Simulation summary

cubic Mo (111) grown on orthorhombic GeSe (100) was studied in r2SCAN+rVV10, where its shortest film–substrate distance equals 2.43 Å and its interface dipole potential equals -0.102 eV.
Within r2SCAN+rVV10, C2/c Ta6S(100) on Pca21 ZrO2(110) is found to have a shortest film–substrate distance of 2.07 Å and an interface dipole potential of 1.26 eV.
Within r2SCAN+rVV10, monoclinic Ni3Sn4 (100) grown on orthorhombic TlF (100) is found to have a shortest film–substrate distance of 1.95 Å.
Within r2SCAN+rVV10, orthorhombic NiSi (001) grown on rhombohedral Ga2O3 (01-12) is found to have a shortest film–substrate distance of 1.69 Å and an interface dipole potential of 0.11 eV.
trigonal TiSe2 (0001) grown on cubic CdTe (110) was studied in r2SCAN+rVV10, where its shortest film–substrate distance equals 3.42 Å and its interface dipole potential equals 0.26 eV.
Within r2SCAN+rVV10, cubic YRh2 (110) grown on orthorhombic La4O4Se3 (110) is found to have a shortest film–substrate distance of 2.05 Å and an interface dipole potential of 0.06 eV.
Within r2SCAN+rVV10, orthorhombic Ba2PdF6 (100) grown on cubic Si (100) is found to have a shortest film–substrate distance of 1.63 Å.
Within r2SCAN+rVV10, orthorhombic Ga (100) grown on cubic PbSe (111) is found to have a shortest film–substrate distance of 2.57 Å.
orthorhombic ScSi (001) grown on rhombohedral AlF3 (0001), lattice match 3 was studied in r2SCAN+rVV10, where its shortest film–substrate distance equals 2.04 Å and its interface dipole potential equals -2.42 eV.
Within r2SCAN+rVV10, trigonal IrGe4 (0001) grown on trigonal Ge2Sb2Te5 (0001) is found to have a shortest film–substrate distance of 2.63 Å and an interface dipole potential of -0.112 eV.
Within r2SCAN+rVV10, cubic K (100) grown on tetragonal BaZrN2 (001) is found to have a shortest film–substrate distance of 2.90 Å and an interface dipole potential of 1.01 eV.
I-43d Y2C3(100) on P4/nmm SnO(001) was studied in r2SCAN+rVV10, where its shortest film–substrate distance equals 3.11 Å and its interface dipole potential equals -0.95 eV.